Computed values

Al2Fe2YC in P4/mmm by r²SCAN → magnetic moment 0.00 μB/atom
Ca4Mn3O15B3C in P63 by r²SCAN+U → magnetic moment 0.46 μB/atom
ordered CdTe0.2S0.8 in I-4m2 by HSE06+D3 → magnetic moment 0.00 μB/atom
V3CrO8 in Cm by r²SCAN+U → magnetic moment 0.42 μB/atom